Calculated properties

We ran r2SCAN meta-GGA on CuPbAg2F8 [No. 2] and found that its VB1–VB2 splitting in the spin channel of the VBM is 0.31 eV. We ran r2SCAN meta-GGA on Pt8B2P [No. 12] and found that its zz component of the B electric-field-gradient tensor in its principal axis system is -0.57 ×10²¹ V/m², its B quadrupolar asymmetry parameter ηQ is 0.94, its magnitude of CQ(B) is 0.560 MHz, its highest B NQR frequency is 0.319 MHz, its zz component of the P electric-field-gradient tensor in its principal axis system is 4.29 ×10²¹ V/m² and its P quadrupolar asymmetry parameter ηQ is 0.30. When Pt7Co [No. 225] (without spin polarization) is calculated with DFT (PBEsol), the density of states within about 0.4 eV of the Fermi energy is 1.747 states/eV per atom. When NaI·2H2O [No. 2] is calculated with r2SCAN + SOC, the VB spin splitting is 0.00 meV, the linear-in-k valence-band spin-splitting parameter is 0.00 eV Å, the conduction-electron spin splitting is 0.00 meV and the spin-splitting coefficient α for conduction electrons is 0.00 eV Å. When Pd5Ba2P4 [No. 69] is calculated with r2SCAN meta-GGA, the real relative permittivity (n² − k²) at 633 nm is 1.4 and the imaginary relative permittivity (2nk) at 633 nm is 10. We ran r2SCAN meta-GGA on Pt2RuTa [No. 139] and found that its plasma energy is 3.66 eV, its Fermi-surface rms average of vF is 4.23 ×10⁵ m/s, its ρ0λ product is 17.9 ×10⁻¹⁶ Ω m², its ωp,min is 3.24 eV, its Drude plasma energy (maximum over directions) is 4.37 eV and its ρλ product along the best axis is 13.1 ×10⁻¹⁶ Ω m². We ran r2SCAN meta-GGA on the (0001) surface of La2Mg2Al15 [R-3m] and found that its surface formation energy is 0.86 J m⁻². When C7H7MnN7O [Cc] is calculated with r2SCAN+rVV10, the bulk/shear modulus ratio is 2.38, the speed of longitudinal sound waves is 3.89 km s⁻¹, the transverse acoustic velocity is 2.02 km s⁻¹, the Debye-averaged speed of sound is 2.26 km s⁻¹, the Debye temperature θD is 307 K and the minimal lattice thermal conductivity (k_min) is 0.92 W/(m·K). When chalcopyrite AgTlSe2 [I-42d] (-1.5% biaxial strain in the (100) plane) is calculated with DFT (PBEsol), the lowest zone-centre optic mode frequency (negative when imaginary) is 24.32 cm-1. We ran DD-RSH-CAM on Mg3CdO4 [P4/mmm] and found that its calculated bandgap is 4.24 eV. We ran r2SCAN+rVV10 on PaNaBrCl4 [No. 12] and found that its ⟨q_Bader⟩(Na) is 0.89 e, its ⟨q_Bader⟩(Pa) is 2.45 e, its ⟨q_Bader⟩(Br) is -0.59 e and its ⟨q_Bader⟩(Cl) is -0.69 e. We ran r2SCAN+U on Ni2O5S [No. 12] and found that its one-dimensional rms displacement of Ni atoms at 0 K is 0.043 angstrom, its one-dimensional rms displacement of S atoms at 0 K is 0.041 angstrom and its one-dimensional rms displacement of O atoms at 0 K is 0.061 angstrom.